According to HSE06, electron carriers in holmium oxysulfide (space group P3̄m1) has a maximum PF/τ at 300 K of 7.2 ×10¹⁰ W/(m K² s), a maximum PF/τ at 600 K of 23 ×10¹⁰ W/(m K² s) and a maximum PF/τ at 900 K of 44 ×10¹⁰ W/(m K² s). At the r²SCAN level, MnSc₂PuO₈ (space group Cmmm) shows a net magnetic moment μ of 0.42 Bohr magnetons per atom. At the HSE06 level, a B interstitial (Bᵢ) in amorphous aluminum-nitrogen (50 at.% Al and 50 at.% N) (remark: this method failed its lab check in oxides; a learned potential made the glass) shows a standard deviation of the (+3/+2) charge transition level above the VBM across sites of 0.34 eV, a standard deviation of the (+2/+1) charge transition level above the VBM across sites of 0.50 eV and a standard deviation of the (+3/+1) charge transition level above the VBM across sites of 0.33 eV. At the r²SCAN level, Ba₂PrSbO₆ (space group R3̄) shows a minimum Sb–O interatomic distance of 2.00 Å, a minimum Pr–O interatomic distance of 2.35 Å and a minimum Ba–O interatomic distance of 2.78 Å. According to r²SCAN+U, CrTi₂₃O₄₈ (space group P1) has a V/N of 11.9 Å³/atom. At the HSE06 level, a H interstitial (Hᵢ) in Ta₂Pd₃Se₈ (space group Pbam) shows a (+/0) CTL above the VBM of 0.93 eV, a donor ionization energy (+/0) of 0.30 eV, an acceptor ionization energy (0/−) of 1.04 eV and a (0/−) CTL below the CBM of 0.20 eV. According to r²SCAN, Ba₂MoO₅ (space group P1) has a Kurtz–Perry effective second-harmonic generation coefficient d_KP of 0.63 pm/V, a maximum second-order NLO coefficient d for co-polarized fundamental and SH waves of 1.00 pm/V and a Miller's ratio of 0.050 pm/V. At the r²SCAN level, the (111) face of Ba₂ZnMoO₆ (space group Fm3̄m) (terminated by a half-occupied layer of Zn, with BaO₃ beneath, from the bulk band edges) shows a surface electron affinity χ of 2.22 eV. At the r²SCAN level, Ra₂SnO₄ (space group I4/mmm) shows a calculated lowest direct bandgap including spin-orbit interaction of 3.25 eV. According to r²SCAN+U, BaMn(SeO₄)₂ (space group R3̄) has an average on-site IFC (Ba) of 64 N/m, an average on-site IFC (Mn) of 128 N/m, an average on-site IFC (Se) of 944 N/m and an average on-site IFC (O) of 254 N/m. At the GGA-PBEsol level, a neutral N interstitial (Nᵢ) in Sc₂MnPt₉ (space group P4/mmm) (24-atom supercell, elemental reference states) shows a formation energy of 2.23 eV. According to HSE06, Ag₂GeSSe₂ (space group Cmc2₁) (+1.2% isotropic strain within the (001) plane) has a calculated band gap E_g of 1.24 eV. At the r²SCAN level, AcRuO₃ (space group Pnma) shows a largest site-resolved magnetic moment of 0.62 μB, a saturation magnetization of 0.18 T, an abs((N_↑ − N_↓)/(N_↑ + N_↓)) at E_F of 100 % and a FM stabilisation energy against the most favourable competing order of 22 meV per magnetic atom. According to HSE06, the (001) face of stannite-type CuZn₂InSe₄ (terminated by a half-occupied layer of Zn, with 2 Se beneath, from the bulk band edges) has a surface electron affinity χ of 4.04 eV. According to r²SCAN+U, potassium lead hexanitronickelate(II) (space group Fm3̄) has a per-axis rms displacement of K atoms from equilibrium at 298 K of 0.194 Å, a per-axis rms displacement of Pb atoms from equilibrium at 298 K of 0.103 Å, a per-axis rms displacement of Ni atoms from equilibrium at 298 K of 0.094 Å, a per-axis rms displacement of N atoms from equilibrium at 298 K of 0.117 Å and a per-axis rms displacement of O atoms from equilibrium at 298 K of 0.154 Å. According to r²SCAN, the (210) face of MgPtGe (space group Pnma) has a work function Φ of 4.27 eV. According to r²SCAN, Cu₃Ni₃Te₈ (space group R3̄m) has a number of electrons in occupied 3d states per Cu atom of 9.7, an occupied Cu 3d band center relative to the Fermi level of -3.21 eV, a number of electrons in occupied 3d states per Ni atom of 8.8, an occupied Ni 3d band center relative to the Fermi level of -2.57 eV, a number of electrons in occupied 5s states per Te atom of 1.9 and an occupied Te 5s band center relative to the Fermi level of -11.79 eV. At the r²SCAN level, HfTiB₃ (space group Cmcm) shows a DOS(E_F) of 0.24 per eV per atom. According to r²SCAN, SrPt₆B₂ (space group P6/mmm) has a DOS(E_F) of 0.28 per eV per atom. According to r²SCAN, Y₂PtSi₂ (space group C2/m) has a total spin magnetic moment with spin-orbit coupling of 0.48 μB per formula unit. According to r²SCAN, Ni₈Al₂As (space group Immm) has a V/N of 11.6 Å³/atom. According to HSE06, CuFe₂O₂(PO₄)₂ (space group P2₁/c) has a largest magnitude of the magnetisation integrated over one Fe-centred atomic sphere of 3.81 μB and a largest magnitude of the magnetisation integrated over one Cu-centred atomic sphere of 0.16 μB. At the GGA-PBEsol level, YAlGeO₅ (space group Pbam) (+1.5% isotropic strain within the (010) plane) shows an effective mass of electrons of 0.43 m₀. At the r²SCAN level, LaMgPd₆ (space group P4/mmm) shows a principal EFG component V_zz at the La site of -2.59 ×10²¹ V/m², an EFG asymmetry parameter η at the La site of 0.00, a La quadrupolar coupling magnitude of 12.9 MHz, a frequency of the uppermost La NQR line of 2.77 MHz, a principal EFG component V_zz at the Mg site of -0.17 ×10²¹ V/m² and an EFG asymmetry parameter η at the Mg site of 0.00.